DFT results

orthorhombic Sc3VO6 (Ibca, #73)
functional: r2SCAN+U
remark: the magnetic order is undecided
total spin moment: 0.00 μB per formula unit

orthorhombic CsBaF3 (Pnma, #62)
functional: r²SCAN
total spin moment: 0.00 μB per formula unit

orthorhombic K2MgTe2 (Cmc21, #36)
functional: r2SCAN+rVV10
total spin moment: 0.00 μB per formula unit

tetragonal BaLuYSn2Se (I-4m2, #119)
functional: r2SCAN+rVV10
total spin moment: 0.00 μB per formula unit

rhombohedral chromic fluoride (CrF3) (R-3c, #167)
functional: HSE
remark: other calculations of this phase find no net moment
total spin moment: 3.0 μB per formula unit

monoclinic BaSrNi (P21/m, #11)
functional: r2SCAN+rVV10
total spin moment: 0.00 μB per formula unit

monoclinic CuGaSeS (Cc, #9)
functional: r²SCAN
total spin moment: 0.00 μB per formula unit

L21 TiCo2Mn
functional: r²SCAN
remark: doubtful
total spin moment: 5.01 μB per formula unit

VFeIrNi (P-1)
functional: GGA-PBEsol
remark: doubtful; another spin order may be lower
total spin moment: 1.53 μB per formula unit

orthorhombic Ti2W2CrMoCo10 (Imm2, #44)
functional: r²SCAN
remark: another spin order may be lower
total spin moment: 6.11 μB per formula unit

monoclinic Pd3As2Se4 (C2/c, #15)
functional: r2SCAN+rVV10
total spin moment: 0.00 μB per formula unit

FeCo3Pd2 (P2/m)
functional: GGA-PBEsol
remark: another spin order may be lower
total spin moment: 8.60 μB per formula unit

triclinic RbCuMnF6 (P-1, #2)
functional: r2SCAN+U
remark: the magnetic order is undecided
total spin moment: 3.00 μB per formula unit

NbRuCoGa (F-43m)
functional: HSE
remark: other calculations of this phase find no net moment
total spin moment: 1.0 μB per formula unit

Mg2CdO3 (Immm)
functional: r2SCAN+rVV10
total spin moment: 0.00 μB per formula unit

tetragonal MnV2Co4Ga (I4mm, #107)
functional: GGA-PBEsol
remark: doubtful: it relaxed to a cell whose proportions differ from the given one's by over 8%; another spin order may be lower
total spin moment: 7.68 μB per formula unit

orthorhombic hafnium tritelluride (HfTe3) (Cmcm, #63)
functional: r2SCAN+rVV10
total spin moment: 0.00 μB per formula unit

monoclinic ZrVSnSe6 (Cm, #8)
functional: N12
remark: another spin order may be lower
total spin moment: 1.00 μB per formula unit

cubic CeRu4Sb12 (Im-3, #204)
functional: r²SCAN
total spin moment: 0.00 μB per formula unit

orthorhombic K2NiSi2O6 (Fdd2, #43)
functional: r²SCAN
remark: another spin order may be lower
total spin moment: 2.00 μB per formula unit

triclinic LiNd3CuTi(SO4)4(TeO3)4 (P1, #1)
functional: r2SCAN+U
remark: 4f moments left out; the magnetic order is undecided
total spin moment: 1.00 μB per formula unit

Sr2CuWO6 (C2/m)
functional: GGA-PBEsol
remark: other calculations of this phase find no net moment
total spin moment: 0.96 μB per formula unit

trigonal KY14Zr7Ni14Si14Cl14 (P-3, #147)
functional: r2SCAN+rVV10
total spin moment: 0.00 μB per formula unit

ScRuCo2C (P4/mmm)
functional: r²SCAN
remark: other calculations of this phase find no net moment
total spin moment: 1.56 μB per formula unit

cubic Cs3Ag3Bi2 (I-43m, #217)
functional: r²SCAN
total spin moment: 0.00 μB per formula unit

Ta3Ge (P42/n)
functional: r²SCAN
total spin moment: 0.00 μB per formula unit

Ba2PdSn3 (Fmmm)
functional: r²SCAN
total spin moment: 0.00 μB per formula unit

tetragonal K3TlO2 (P-4m2, #115)
functional: r²SCAN
total spin moment: 0.00 μB per formula unit

trigonal Cu2Cr5Se8 (P-3m1, #164)
functional: r2SCAN+rVV10
total spin moment: 16.00 μB per formula unit

rhombohedral ScV3O6 (R3, #146)
functional: BLYP
remark: other calculations of this phase find no net moment
total spin moment: 6.0 μB per formula unit

tetragonal Ca2ZnGe2 (P4/mbm, #127)
functional: r²SCAN
total spin moment: 0.3 μB per formula unit

KGdSiTe4 (P21)
functional: r2SCAN+rVV10
remark: the magnetic order is undecided
total spin moment: 7.0 μB per formula unit